compound & space group & system & theory & result \\
\hline
In2ZnPbBr6 & No. 148 & - & r2SCAN+rVV10 & occupied In 5s band center relative to the valence band maximum -2.11 eV; per-atom electron population of the occupied In(5p) states 0.8; per-atom electron population of the occupied Br(4p) states 5.5; occupied Br 4p band center relative to the valence band maximum -2.20 eV \\
3R-WS2 & No. 160 & Nb_W defect, in the growth environment that most promotes this defect & r2SCAN+rVV10 with HSE06 band edges & formation energy with the Fermi level at midgap -0.59 eV \\
tetragonal ZnP2(001) with a tetragonal ThOTe(001) overlayer & - & - & r2SCAN+rVV10 & ideal work of separation (W_sep) 0.28 J/m²; shortest interatomic distance across the interface 3.28 angstrom; interface dipole potential step ΔV -0.15 eV \\
SnCu5Pt6 & No. 71 & - & r²SCAN & 5d-projected local density of states at the Fermi level per eV per platinum atom 0.37; 3d-projected local density of states at the Fermi level per eV per copper atom 0.22; 5s-projected local density of states at the Fermi level per eV per tin atom 0.095; 5p-projected local density of states at the Fermi level per eV per tin atom 0.25 \\